{"formula": "Te₅Zn", "sg": "#65", "xc": "r²SCAN+rVV10", "optical dielectric constant (real part, 633 nm)": -21, "ε2 at 633 nm": 17}
{"formula": "S₈V₅", "sg": "#2", "xc": "DFT-r2SCAN", "density of states at the Fermi level [per eV per atom]": 0.28}
{"formula": "CuLaPt₄", "sg": "#187", "xc": "DFT-r2SCAN", "average volume per atom [Å^3/atom]": 18.1}
{"formula": "GaTaZn₂", "sg": "#123", "xc": "DFT-r2SCAN", "B0 [GPa]": 148}
{"formula": "Al₂Mg", "sg": "#141", "xc": "DFT-r2SCAN", "net spin moment [Bohr magnetons per atom]": 0.00}
{"formula": "monoclinic HfO2", "sg": "P21/c", "case": "S on O's site next to interstitial Cu", "xc": "DFT-HSE06", "remark": "S_O–Cu_i(+7) may not be converged; the host may rearrange around S_O–Cu_i(+7); a level of S_O–Cu_i may be missing", "E_bind (S_O[+4] + Cuᵢ[+3] -> (S_O-Cuᵢ)[+7], > 0 is attractive) [eV]": -1.33}
{"formula": "NbS3-I", "sg": "P-1", "xc": "r²SCAN+rVV10", "m*_DOS,h [m_e]": 5.5, "Nv at 300 K [per cm³]": 3.2e+20, "energy spacing of the two uppermost valence bands [eV]": 0.04}
{"formula": "Bi₃La₅O₁₂", "sg": "#19", "xc": "r²SCAN+U", "shear modulus [GPa]": 33, "Young modulus [GPa]": 86}